Simulation summary

PtCoO2(11-20) deposited on Zr3GeO8(101) | r²SCAN+rVV10 (remark: this method failed a lab check: work of separation) | work of separation 2.40 J m-2
TiC(100) deposited on RbHgF3(100) | r²SCAN+rVV10 (remark: this method failed a lab check: work of separation) | work of separation 1.97 J m-2
BaS(100) deposited on MgF2(100) | r²SCAN+rVV10 | work of separation 0.622 J m-2 | shortest interfacial contact distance 2.51 Å | interfacial dipole -1.92 eV
PdGa(111) deposited on PtS2(0001) | r²SCAN+rVV10 (remark: this method failed a lab check: work of separation) | work of separation 1.20 J m-2